Calculated properties

| Formula | Symmetry | Theory | Result |
|---|---|---|---|
| HgZn15Ga2Al2S16Cl12 | P-4 | r2SCAN+rVV10 | unit cell volume (48 atoms) 1042 Å³ |
| Cd7RuAs16 | I222 | r2SCAN+rVV10 | cell volume (Z = 2) 1164 Å³ |
| GaScIn2O6 | R3 | DFT-PBEsol | unit cell volume (hexagonal axes) 347.4 Å³; number of atoms in the cell 30 |
| ZrCa4N4 | I4/m | r2SCANh | conventional cell volume 313.6 Å³; number of atoms in the cell 18; volume per atom 17.42 Å³ |
| Na2SiO3 | Pnma | DFT-r2SCAN | cell volume 305.8 Å³; number of atoms in the cell 24 |
| Ti3VO6 | R3 | CHGNet 0.3.0 (machine-learned potential) | unit-cell volume (hexagonal axes, Z = 3) 320.0 Å³ |
| LaCuZnP2 | P3m1 | DFT-r2SCAN | cell volume V (Z = 1) 96.70 Å³ |
| Nb2Se | P4/nmm | DFT-r2SCAN | cell volume V 117.6 Å³; number of formula units Z 2 |